Computed values

Calculations on BeHF [I212121] (-3% biaxial strain in the (100) plane, other dimensions held) with r2SCANh yield a calculated smallest direct gap of 8.039 eV.
With r2SCAN with HSE06 band edges, we obtain for a substitutional Al impurity at the Sn site in Ca6SnO8 [Fm-3m] (remark: further charges may be stable) a ZPL of the conduction-band-to-defect transition (initial charge state 0) of 3.29 eV, a lattice relaxation energy for electron capture by the 0 charge state of 1.33 eV, an average phonon energy ⟨ħω⟩ for electron trapping at a defect of charge 0 of 56 meV, a Huang–Rhys factor (lower bound) for electron capture in the 0 charge state of 23.6, a classical barrier for nonradiative electron capture in the 0 charge state of 0.73 eV and an E_em (radiative e⁻ capture, initial charge 0) of 1.96 eV.
Calculations on BiNi2ScO6 [R3] with r2SCAN+U yield a phonon free energy F_ph(50 K) of 64 meV atom⁻¹, a phonon free energy F_ph(100 K) of 62 meV atom⁻¹, a phonon free energy F_ph(200 K) of 54 meV atom⁻¹, a phonon free energy F_ph(298 K) of 39 meV atom⁻¹, a phonon free energy F_ph(600 K) of -45 meV atom⁻¹ and a phonon free energy F_ph(1000 K) of -213 meV atom⁻¹.
With r2SCAN+rVV10, we obtain for C12H12CuN2O6S [C2/c] a volume magnetization μ_0M of 0.036 T.
Calculations on Hf4Ni3Au [Pm] with DFT-PBEsol yield a near-Fermi-level density of states (DOS, window half-width ≈ 0.2 eV) of 0.678 states/eV per atom.
Calculations on TiPd2Au3 [P21/m] with DFT-r2SCAN yield a real part of the dielectric function at 633 nm of 7.2 and an imaginary part of the relative permittivity at 633 nm of 36.
Calculations on a film of hexagonal nickel antimonide (10-11) on hexagonal indium nitride (11-20) with r2SCAN+rVV10 with HSE06 band edges (remark: this method failed a lab check: a barrier's change between two metals on one substrate) yield a barrier height Φ_Bn of -0.619 eV and a barrier height Φ_Bp of 1.30 eV.
With Stillinger-Weber (force field), we obtain for HgZnSTe [Cm] an average volume per atom of 26.3 Å3/atom.